DFT results

potassium zinc chloride K₂ZnCl₄ (space group Pnma, no. 62); HSE06; calculated VBM–CBM gap 6.0 eV
copper gallium germanide Cu₄GaGe (space group Imma, no. 74); r²SCAN; calculated VBM–CBM gap 0.0 eV
rhenium cobalt boride ReCoB (space group Pnma, no. 62); r²SCAN; calculated VBM–CBM gap 0.0 eV
fluorite CaF₂, uniaxially strained by +2% along [110], zero transverse strain; r²SCAN; calculated VBM–CBM gap 7.9 eV; vs expt.: unstrained CaF2 (Fm-3m): band gap = 12.1 eV
Pt₄Ni intermetallic (space group I4/m, no. 87), (110) surface plane, 8.6 Å thin film; HSE06; calculated VBM–CBM gap 0.0 eV
CaIn₂TeS₃ (space group C2, no. 5); HSE06; calculated VBM–CBM gap 2.7 eV
InSnSeI (space group P3m1, no. 156); r2SCAN+rVV10; calculated VBM–CBM gap 0.0 eV
AgSe₆Br₂ (space group P1̄, no. 2); HSE06; calculated VBM–CBM gap 0.5 eV
RuSbAs (space group Pmn21), on the lattice of NiSbAs; PBEsol; calculated VBM–CBM gap 0.0 eV
Sc2InN3 (space group I4/mmm), +1.5% biaxial strain in the (001) plane; HSE06; calculated VBM–CBM gap 1.7 eV
C₇H₆N₄Te₃ (space group P1̄, no. 2); HSE12s; calculated VBM–CBM gap 1.7 eV
chromium uranium sulfide CrUS₃ (space group Pnma, no. 62); HSE06; calculated VBM–CBM gap 0.3 eV
Tutton salt (NH₄)₂Be₂NiF₈·6H₂O; r2SCAN+U+rVV10; calculated VBM–CBM gap 5.2 eV
bismuth arsenide BiAs₂ (space group C2/m, no. 12); HSE06; calculated VBM–CBM gap 0.0 eV
yttrium manganese rhodium phosphide Y₂MnRh₄P₃ (space group P4̄m2, no. 115); HSE06; calculated VBM–CBM gap 0.0 eV
YTi₂Rh₃ intermetallic (space group P4/mmm, no. 123); r²SCAN; calculated VBM–CBM gap 0.0 eV